Calculated properties

Formula & Functional & Average hole effective mass [m_0] \\
\hline
rocksalt silver chloride & r²SCAN, averaged at 300 K & 0.81 \\